Calculated properties

Compound & Space group & Functional & Refractive index at 589 nm with excitons \\
\hline
rhombohedral AlSbO$_3$ & R3m & HSE06+BSE & 2.407 \\